{"compound": "ScC", "space_group": "Pmmn", "method": "r2SCAN with the coupling to phonons", "Sommerfeld coefficient γ in r2SCAN [mJ/(mol K²)]": 2.75, "expt.": "ScC (Fm-3m): Sommerfeld coefficient 6 mJ/(mol K²) (low-temperature specific heat)"}
{"compound": "Nb12MnAl3", "space_group": "Pmmm", "method": "r2SCAN", "energy above hull [meV/atom]": 15, "cohesive energy [eV/atom]": 5.88, "states at Fermi level [per eV per atom]": 0.98, "unenhanced Sommerfeld coefficient [mJ/(mol K²)]": 37.0, "density [g/cm³]": 7.50}
{"compound": "BaErCuSe3", "space_group": "Cmcm", "method": "r2SCAN+rVV10", "isochoric heat capacity (50 K) [J/(mol K)]": 64.2, "isochoric heat capacity (100 K) [J/(mol K)]": 114.6, "isochoric heat capacity (200 K) [J/(mol K)]": 139.2, "isochoric heat capacity (298 K) [J/(mol K)]": 144.6, "isochoric heat capacity (600 K) [J/(mol K)]": 148.2, "isochoric heat capacity (1000 K) [J/(mol K)]": 149.4}
{"compound": "Ti10CrSb5", "space_group": "I422", "method": "r2SCAN+DMFT at 600 K with a fixed double counting", "magnetic ions' share of the states at the poorer edge of the gap by DMFT, taken as 0 if there is no gap or a wide band sets it [%]": 0.00, "electronic heat capacity coefficient by DMFT [mJ/(mol K²)]": 42.2}
{"compound": "Ba4Sr2Ca3", "space_group": "C2/m", "method": "r2SCAN", "energy above hull [meV/atom]": 13, "cohesive energy [eV/atom]": 2.00, "states at Fermi level [per eV per atom]": 0.62, "unenhanced Sommerfeld coefficient [mJ/(mol K²)]": 13.14, "density [g/cm³]": 2.78}
{"compound": "Pd8PtTe2", "space_group": "C2/m", "method": "r2SCAN", "energy above hull [meV/atom]": 29, "cohesive energy [eV/atom]": 4.10, "states at Fermi level [per eV per atom]": 0.59, "unenhanced Sommerfeld coefficient [mJ/(mol K²)]": 15.3, "density [g/cm³]": 11.75, "formation energy with spin-orbit coupling [eV/atom]": -0.179}
{"compound": "Co2NiSi3P6", "space_group": "C2", "method": "PBEsol+DMFT", "electronic heat capacity coefficient γ [mJ/(mol K²)]": 17.92}
{"compound": "Be2Ge2AsP3", "space_group": "C2", "method": "r2SCAN", "isochoric heat capacity (50 K) [J/(mol K)]": 24.8, "isochoric heat capacity (100 K) [J/(mol K)]": 68.0, "isochoric heat capacity (200 K) [J/(mol K)]": 130.4, "isochoric heat capacity (298 K) [J/(mol K)]": 160.0, "isochoric heat capacity (600 K) [J/(mol K)]": 188.0, "isochoric heat capacity (1000 K) [J/(mol K)]": 195.2}
{"compound": "Mg2Al2S5", "space_group": "P-3m1", "method": "r2SCAN+rVV10", "isochoric heat capacity (50 K) [J/(mol K)]": 29.7, "isochoric heat capacity (100 K) [J/(mol K)]": 90.9, "isochoric heat capacity (200 K) [J/(mol K)]": 164.7, "isochoric heat capacity (298 K) [J/(mol K)]": 192.6, "isochoric heat capacity (600 K) [J/(mol K)]": 216.0, "isochoric heat capacity (1000 K) [J/(mol K)]": 221.4}
{"compound": "Ag4AuSn", "space_group": "Amm2", "method": "r2SCAN", "energy above hull [meV/atom]": 66, "cohesive energy [eV/atom]": 3.01, "states at Fermi level [per eV per atom]": 0.25, "unenhanced Sommerfeld coefficient [mJ/(mol K²)]": 3.54, "density [g/cm³]": 11.19, "formation energy with spin-orbit coupling [eV/atom]": 0.022}
{"compound": "MnIrGe", "space_group": "P-62m", "method": "r2SCAN", "energy above hull [meV/atom]": 7, "cohesive energy [eV/atom]": 5.16, "states at Fermi level [per eV per atom]": 0.26, "unenhanced Sommerfeld coefficient [mJ/(mol K²)]": 1.83, "density [g/cm³]": 11.79, "formation energy with spin-orbit coupling [eV/atom]": -0.399}
{"compound": "YBi2F11", "space_group": "Ibam", "method": "r2SCAN", "energy above hull [meV/atom]": 58, "cohesive energy [eV/atom]": 4.11, "states at Fermi level [per eV per atom]": 0.06, "unenhanced Sommerfeld coefficient [mJ/(mol K²)]": 2.1, "density [g/cm³]": 5.32, "formation energy with spin-orbit coupling [eV/atom]": -2.718}